Simulation summary

Within PET-OMAD-S (machine-learned potential), In2Ag4BiSb [Amm2, #38] is found to have a volume of the unit cell (32 atoms) of 687.5 Å³.